Calculated properties

r2SCAN + spin-orbit coupling predicts that Au1 Ni2 Pt8 in C2/m has a magnetocrystalline anisotropy energy per unit volume of 1.58 MJ/m³, a MAE of 0.80 meV per magnetic atom, a magnetocrystalline anisotropy field μ₀H_A of 14 T, a magnetic hardness parameter κ of 4.92, a theoretical limit of the magnetic energy product (BH)_max of 16 kJ/m³ and a spin magnetization of 0.29 T.
r2SCAN + spin-orbit coupling gives Ge2 I6 Mn1 in P-31m a magnetocrystalline anisotropy energy per unit volume of -0.023 MJ/m³ and a MAE of -0.046 meV per magnetic atom.
r2SCAN + spin-orbit coupling gives Cr1 Mg1 Pt6 in P4/mmm a magnetocrystalline anisotropy energy per unit volume of 2.03 MJ/m³ and a MAE of 1.5 meV per magnetic atom.
r2SCAN + spin-orbit coupling predicts that V3IrPt2 in Imma has a magnetocrystalline anisotropy energy per unit volume of 3.04 MJ/m³ and a MAE of 0.53 meV per magnetic atom.
r2SCAN + spin-orbit coupling predicts that Fe2 Ir1 Ni3 in P21/m has a magnetocrystalline anisotropy energy per unit volume of 2.74 MJ/m³, a MAE of 0.24 meV per magnetic atom, a magnetocrystalline anisotropy field μ₀H_A of 4.6 T, a magnetic hardness parameter κ of 1.23, a theoretical limit of the magnetic energy product (BH)_max of 450 kJ/m³ and a spin magnetization of 1.50 T.
r2SCAN + spin-orbit coupling predicts that Fe1 Mn1 Si4 in P4/mmm has a magnetocrystalline anisotropy energy per unit volume of -0.29 MJ/m³, a MAE of -0.13 meV per magnetic atom and a spin magnetization of 0.14 T.
r2SCAN + spin-orbit coupling predicts that F7 Fe6 O5 in C2 has a magnetocrystalline anisotropy energy per unit volume of 0.37 MJ/m³ and a MAE of 0.078 meV per magnetic atom.
r2SCAN + spin-orbit coupling predicts that Pt9 V2 Zn1 in P4/mmm has a magnetocrystalline anisotropy energy per unit volume of 2.38 MJ/m³ and a MAE of 1.3 meV per magnetic atom.
r2SCAN + spin-orbit coupling predicts that Co1 Pt5 Sb1 in P4/mmm has a magnetocrystalline anisotropy energy per unit volume of 0.94 MJ/m³ and a MAE of 0.68 meV per magnetic atom.
r2SCAN + spin-orbit coupling predicts that Cr1 Mg1 O6 Y2 in P-1 has a magnetocrystalline anisotropy energy per unit volume of 0.029 MJ/m³ and a MAE of 0.020 meV per magnetic atom.
r2SCAN + spin-orbit coupling gives Sc4Co3Ir in Pmmm a magnetocrystalline anisotropy energy per unit volume of 3.03 MJ/m³ and a MAE of 0.80 meV per magnetic atom.
r2SCAN + spin-orbit coupling gives Co1 Ni2 Pt6 in P-1 a magnetocrystalline anisotropy energy per unit volume of 1.27 MJ/m³, a magnetocrystalline anisotropy field μ₀H_A of 5.6 T, a magnetic hardness parameter κ of 2.21, a theoretical limit of the magnetic energy product (BH)_max of 65 kJ/m³ and a spin magnetization of 0.57 T.